Q: What does r2SCAN meta-GGA give for K2NaPdF6 (I4/mmm)?
A: The electron mass (in the ab plane) is 2.1 m_e and the electron mass (along c) is 10 m_e.

Q: What does r2SCAN meta-GGA give for the (0 1 0) surface plane of monoclinic SrCa6Ag2 (C2/m) (Ca (out of SrCa6Ag2) termination above SrCa5Ag2 (out of SrCa6Ag2) and SrCa6Ag2)?
A: The work function is 2.7 eV.

Q: What does r2SCAN meta-GGA give for trigonal Pd2SbTe3 (P-3m1)?
A: The energy of formation is -0.3 eV per atom.

Task: estimate the r2SCAN meta-GGA result for monoclinic Y2Ir3Al9 (C2/c).
Answer: volume 17 Å³ per atom

Q: What does r²SCAN+rVV10 give for tetragonal CuIn4AlSe8 (P-42m) (evaluated at temperature T = 300 K)?
A: The lattice thermal conductivity within one 100 nm grain (a) is 2.0 W/(m K), the lattice thermal conductivity within one 100 nm grain (b) is 2.0 W/(m K) and the lattice thermal conductivity within one 100 nm grain (c) is 1.4 W/(m K).

Q: What does r²SCAN with HSE06 band edges give for Cl on O's site in BaNb2O4 (Pbcm) (site 4d at 0.48 0.65 0.25, in the growth that favours it most)?
A: The formation energy with Fermi level in mid gap is 2.83 eV.

Q: What does r²SCAN + SOC give for holes in HfRhBi (F-43m) (remark: The undoped crystal's own electrons and holes change the coefficient by 10 μV/K or more up to 10¹⁸ per cm³ at 600 K and up to 10¹⁹ at 900 K, and the second set's often at heavier doping and lower temperature too. Those values hang on the gap, and on giving electrons and holes the same relaxation time. HSE06 gives these bands a gap of 0.76 eV)?
A: The highest power factor over relaxation time (with a coefficient of at least 100 microvolt per K, 600 K) is 27 ×10¹⁰ W/(m K² s).

Task: estimate the r²SCAN+rVV10 result for hexagonal GeS (P63mc) (evaluated at temperature T = 600 K).
Answer: median free path (heat carriers) 5.6 nm, median speed (heat carriers) 2.3 km/s and median lifetime (heat carriers) 2.1 ps

Q: What does r²SCAN with HSE06 band edges give for Lu-site Co in rhombohedral LuBi3O6 (R-3) (3a (0, 0, 0), allowed μi giving the lowest defect ΔHf) (remark: further charges may be stable; Its formation energy is below zero at every Fermi level, so either the crystal takes up this defect in bulk, or a competing phase that would limit it isn't listed)?
A: The formation energy with Fermi level at valence band top (charge +2) is -1.65 eV, the formation energy with Fermi level at valence band top (charge +1) is -1.13 eV, the formation energy with Fermi level at valence band top (charge 0) is -0.29 eV, the formation energy with Fermi level at valence band top (charge -1) is 1.43 eV and the formation energy with Fermi level at valence band top (charge -2) is 4.59 eV.

Task: estimate the r2SCAN meta-GGA result for Y2MgHf (P4/mmm).
Answer: permittivity at 633 nm (ε1) -2.5 and permittivity at 633 nm (ε2) 19

Q: What does r2SCAN meta-GGA give for orthorhombic Ba2Au3Bi (Fmmm)?
A: The mean Bader basin volume (Ba) is 27.6 Å³, the mean Bader basin volume (Au) is 31.0 Å³ and the mean Bader basin volume (Bi) is 37.2 Å³.

Q: What does HSE06 + SOC give for holes in cubic K2B12H12 (Fm-3) (remark: The holes are so heavy that they may hop rather than move in bands, which the calculation assumes)?
A: The highest power factor over relaxation time (300 K) is 15 ×10¹⁰ W/(m K² s), the highest power factor over relaxation time (600 K) is 19 ×10¹⁰ W/(m K² s) and the highest power factor over relaxation time (900 K) is 22 ×10¹⁰ W/(m K² s).

Q: What does AM05 give for hexagonal Zr3Cu4SiGe (P-6)?
A: The density of states within about 0.2 eV of the Fermi level is 0.376 states/eV per atom.

Q: What does r2SCAN meta-GGA give for U3Co4Ge7 (I4/mmm)?
A: The electrons per atom (filled shells, U 6d) is 3.0, the band centre from the Fermi level (filled shells, U 6d) is -3.49 eV, the electrons per atom (filled shells, U 5f) is 2.9, the band centre from the Fermi level (filled shells, U 5f) is -0.77 eV, the electrons per atom (filled shells, Co 3d) is 7.9 and the band centre from the Fermi level (filled shells, Co 3d) is -1.92 eV.

Q: What does rVV10 give for hexagonal MoPtSe4 (P-6m2)?
A: The energy of formation is -0.2 eV per atom.

Q: What does r2SCAN meta-GGA give for tetragonal Zr2Ni2Au (P4/mbm)?
A: The shear modulus is 66.6 GPa, the Young's modulus is 176 GPa, the Poisson ratio is 0.32, the density is 10.2 g/cm³, the hydrostatic bulk modulus is 161 GPa and the universal anisotropy index is 0.09.

Task: estimate the r2SCAN meta-GGA result for orthorhombic Ca8Pd2Au3 (Cmmm).
Answer: energy of formation -0.6 eV per atom

Task: estimate the DFT (PBEsol) result for monoclinic Al4BAs3Sb2 (Cm).
Answer: bulk modulus 71 GPa

Q: What does r2SCAN meta-GGA give for MgSn2O5 (Cmcm) (at 600 K)?
A: The cubic forces at classical thermal displacements percent of harmonic is 19, the four phonon percent of heat carrying phonons scattering is 19 and the tunnelling percent of conductivity is 10.

Q: What does r2SCAN meta-GGA give for Ho8CoGa3 (P63mc)?
A: The states at the Fermi level per eV per atom of its element (Ho 5d) is 0.051, the states at the Fermi level per eV per atom of its element (Co 3d) is 0.045, the states at the Fermi level per eV per atom of its element (Ga 4s) is 0.001 and the states at the Fermi level per eV per atom of its element (Ga 4p) is 0.023.

Task: estimate the r2SCAN meta-GGA result for orthorhombic EuCo2Ga3 (Cmcm).
Answer: resistivity times mean free path along worst axis 34.8 ×10⁻¹⁶ Ω m²

Q: What does r²SCAN+rVV10 give for monoclinic InSbS4 (P2/m) (evaluated at temperature T = 600 K)?
A: The frequency below which heat is carried (50%) is 52 cm-1 and the frequency below which heat is carried (90%) is 122 cm-1.

Q: What does r2SCAN meta-GGA give for tetragonal PbBiO2At (I4mm)?
A: The mean Bader charge (Pb) is 1.29 e, the mean Bader charge (Bi) is 1.78 e, the mean Bader charge (O) is -1.25 e and the mean Bader charge (At) is -0.58 e.

Task: estimate the vdW-DF-cx result for Cu substituting for Rh in NbRhCo2 (P4/mmm) (1 in 8) (remark: doubtful: it includes the strain energy of another functional's geometry).
Answer: substitution energy 0.8 eV

Q: What does r²SCAN+rVV10 give for orthorhombic C3N (Cmmm)?
A: The elastic constant (C11) is 580 GPa, the elastic constant (C12) is 107 GPa, the elastic constant (C13) is -0.7 GPa, the elastic constant (C22) is 583 GPa, the elastic constant (C23) is -2.8 GPa and the elastic constant (C33) is 18.9 GPa.

Q: What does r2SCAN meta-GGA give for tetragonal CoIrAl2 (P4/mmm)?
A: The electrons per atom (filled shells, Co 3d) is 8.0, the band centre from the Fermi level (filled shells, Co 3d) is -2.00 eV, the electrons per atom (filled shells, Ir 5d) is 8.2, the band centre from the Fermi level (filled shells, Ir 5d) is -3.83 eV, the electrons per atom (filled shells, Al 3p) is 2.2 and the band centre from the Fermi level (filled shells, Al 3p) is -4.80 eV.

Task: estimate the r2SCAN meta-GGA result for Ba4Y2Cu6O13 (Pmmm).
Answer: states at the Fermi level per eV per atom of its element (Ba 5d) 0.039, states at the Fermi level per eV per atom of its element (Y 4d) 0.003, states at the Fermi level per eV per atom of its element (Cu 3d) 0.45 and states at the Fermi level per eV per atom of its element (O 2p) 0.26

Task: estimate the HSE06 hybrid DFT result for S substituting for Te (site 2 of 7) in Sn3Ge5SeTe7 (P1) (1 in 14) (remark: doubtful: it includes the strain energy of another functional's geometry).
Answer: substitution energy 0.0 eV

Task: estimate the r2SCAN meta-GGA result for rhombohedral Ti13Co8Al9 (R3m).
Answer: nearest neighbours (Co–Al) 2.40 Å and nearest neighbours (Ti–Co) 2.40 Å

Q: What does r2SCAN meta-GGA give for hexagonal Ag2P3O9 (P63/mcm)?
A: The Curie temperature is 129 K, the mean field temperature is 218 K, the Curie Weiss temperature is 218 K and the magnon bandwidth is 482 meV.

Task: estimate the r2SCAN meta-GGA result for triclinic Ag3Cu3P2S8 (P1).
Answer: band edge's slope at 300 K (conduction edge at a fixed lattice) -0.24 meV/K, band edge's zero point shift (conduction edge at a fixed lattice) -66 meV and band edge's shift at 300 K (conduction edge at a fixed lattice) -106 meV

Q: What does r²SCAN+rVV10 give for Rb2PbCl6(110) (Fm-3m) on top of Cs2SnCl6(110) (Fm-3m), lattice match 2?
A: The work of separation is 0.391 J/m², the shortest distance across is 3.57 Å and the interface dipole is 0.108 eV.